DFT results

| Compound | Space group | System | Method | Remark | Result |
|---|---|---|---|---|---|
| WZ indium(III) phosphide | - | negative charge carriers (e⁻) | r2SCAN + SOC | - | peak τ-scaled power factor σS²/τ at room temperature 1.8 ×10¹⁰ W/(m K² s); peak τ-scaled power factor σS²/τ at 600 K 8.1 ×10¹⁰ W/(m K² s); peak τ-scaled power factor σS²/τ at 900 K 26 ×10¹⁰ W/(m K² s) |
| silver zinc gallium sulfide (AgZnGaS3) | Cm | hole-type charge carriers | r2SCAN + SOC | - | peak τ-scaled power factor σS²/τ at room temperature 13 ×10¹⁰ W/(m K² s); peak τ-scaled power factor σS²/τ at 600 K 25 ×10¹⁰ W/(m K² s); peak τ-scaled power factor σS²/τ at 900 K 33 ×10¹⁰ W/(m K² s) |
| β-PbO | Pbcm | electrons | HSE06 + SOC | - | peak τ-scaled power factor σS²/τ at room temperature 9.7 ×10¹⁰ W/(m K² s); peak τ-scaled power factor σS²/τ at 600 K 27 ×10¹⁰ W/(m K² s); peak τ-scaled power factor σS²/τ at 900 K 46 ×10¹⁰ W/(m K² s) |
| strontium yttrium silver selenide (SrYAgSe3) | Cmcm | negative charge carriers (e⁻) | r2SCAN + SOC | - | peak τ-scaled power factor σS²/τ at room temperature 4.5 ×10¹⁰ W/(m K² s); peak τ-scaled power factor σS²/τ at 600 K 14 ×10¹⁰ W/(m K² s); peak τ-scaled power factor σS²/τ at 900 K 25 ×10¹⁰ W/(m K² s) |
| zinc aluminum oxide (ZnAl10O16) | R3m | negative charge carriers (e⁻) | HSE06 + SOC | - | peak τ-scaled power factor σS²/τ at room temperature 2.6 ×10¹⁰ W/(m K² s); peak τ-scaled power factor σS²/τ at 600 K 7.2 ×10¹⁰ W/(m K² s); peak τ-scaled power factor σS²/τ at 900 K 13 ×10¹⁰ W/(m K² s) |
| nickel palladium sulfide (NiPd3S4) | P4_2/m | hole-type charge carriers | r2SCAN + SOC | The undoped crystal's own electrons and holes change the coefficient by 10 μV/K or more up to 10¹⁸ per cm³ at 300 K, up to 10²⁰ at 600 K and up to 10²¹ at 900 K, and the second set's often at heavier doping and lower temperature too. Those values, of which some even have their sign reversed, hang on the gap, and on giving electrons and holes the same relaxation time. r2SCAN usually makes a gap too narrow. HSE06 gives these bands a gap of 1.06 eV | peak τ-scaled power factor σS²/τ at room temperature 12 ×10¹⁰ W/(m K² s); peak τ-scaled power factor σS²/τ at 600 K 17 ×10¹⁰ W/(m K² s); peak τ-scaled power factor σS²/τ at 900 K 12 ×10¹⁰ W/(m K² s) |
| body-centered cubic silver orthophosphate | - | negative charge carriers (e⁻) | r2SCAN + SOC | The undoped crystal's own electrons and holes change the coefficient by 10 μV/K or more up to 10¹⁸ per cm³ at 600 K and up to 10¹⁹ at 900 K, and the second set's often at heavier doping and lower temperature too. Those values hang on the gap, and on giving electrons and holes the same relaxation time. r2SCAN usually makes a gap too narrow. HSE06 gives these bands a gap of 1.76 eV | peak τ-scaled power factor σS²/τ at room temperature 2.6 ×10¹⁰ W/(m K² s); peak τ-scaled power factor σS²/τ at 600 K 7.2 ×10¹⁰ W/(m K² s); peak τ-scaled power factor σS²/τ at 900 K 13 ×10¹⁰ W/(m K² s) |
| yttrium bismuth oxide (YBiO3) | C2/m | negative charge carriers (e⁻) | HSE06 + SOC | - | peak τ-scaled power factor σS²/τ at room temperature 8.6 ×10¹⁰ W/(m K² s); peak τ-scaled power factor σS²/τ at 600 K 21 ×10¹⁰ W/(m K² s); peak τ-scaled power factor σS²/τ at 900 K 36 ×10¹⁰ W/(m K² s) |
| ruthenium aluminum silicide (Ru3Al2Si3) | P-1 | negative charge carriers (e⁻) | r2SCAN + SOC | The undoped crystal's own electrons and holes change the coefficient by 10 μV/K or more up to 10¹⁸ per cm³ at 300 K, up to 10²⁰ at 600 K and up to 10²⁰ at 900 K, and the second set's often at heavier doping and lower temperature too. Those values, of which some even have their sign reversed, hang on the gap, and on giving electrons and holes the same relaxation time. HSE06 gives these bands a gap of 0.60 eV | max. power factor/τ (Seebeck magnitude ≥ 100 μV/K, T = 300 K) 9.4 ×10¹⁰ W/(m K² s) |
| Ca6Se5S | C2/m | hole-type charge carriers | r2SCAN + SOC | - | peak τ-scaled power factor σS²/τ at room temperature 5.8 ×10¹⁰ W/(m K² s); peak τ-scaled power factor σS²/τ at 600 K 16 ×10¹⁰ W/(m K² s); peak τ-scaled power factor σS²/τ at 900 K 30 ×10¹⁰ W/(m K² s) |
| strontium bismuth oxide (SrBiO3) | R-3c | hole-type charge carriers | HSE06 + SOC | - | peak τ-scaled power factor σS²/τ at room temperature 0.55 ×10¹⁰ W/(m K² s); peak τ-scaled power factor σS²/τ at 600 K 1.4 ×10¹⁰ W/(m K² s); peak τ-scaled power factor σS²/τ at 900 K 1.5 ×10¹⁰ W/(m K² s) |
| ordered Ga0.25Al0.75N | Pm | hole-type charge carriers | r2SCAN + SOC | - | peak τ-scaled power factor σS²/τ at room temperature 15 ×10¹⁰ W/(m K² s); peak τ-scaled power factor σS²/τ at 600 K 42 ×10¹⁰ W/(m K² s); peak τ-scaled power factor σS²/τ at 900 K 65 ×10¹⁰ W/(m K² s) |